r2SCAN run on CoGa (space group P21, #4) finished: hull distance = 84 meV/atom, cohesive energy Ec = 3.89 eV per atom, density of states at the Fermi level = 0.55 per eV per atom, band value of the electronic specific heat coefficient = 2.60 mJ/(mol K²), D_calc = 8.65 g/cm³
r2SCAN run on AcOsAl4Si2 (space group P4/mmm) finished: hull distance = 6 meV/atom, cohesive energy Ec = 4.92 eV per atom, density of states at the Fermi level = 0.35 per eV per atom, band value of the electronic specific heat coefficient = 6.56 mJ/(mol K²), D_calc = 6.35 g/cm³, heat of formation with spin-orbit effects included = -0.493 eV per atom